First-principles data

Q: What does optB88-vdW give for Ca3MgNb2N6 [P1]?
A: The electron band mass is 0.92 m_e.

Q: What does r2SCAN+rVV10 give for Si3Cl8 [F-43c]?
A: The electron band mass is 11.00 m_e.

Q: What does r2SCAN+rVV10 give for C7H4N2O2Se [P21]?
A: The electron band mass is 13.00 m_e.

Task: estimate the r2SCAN meta-GGA result for Li3Sm2TmSe6 [C2/m].
Answer: electron band mass 0.45 m_e

Task: estimate the r2SCAN meta-GGA result for Ag2Nb4O11 [R3c].
Answer: electron band mass 2.00 m_e

Q: What does r2SCAN+rVV10 give for Rb2Ba3US6 [C2/m]?
A: The electron band mass is 8.70 m_e.